{"compound": "TiTaSb", "space_group": "No. 139", "method": "HSE03", "volume of the conventional unit cell (Z = 4) [Å³]": 231.1}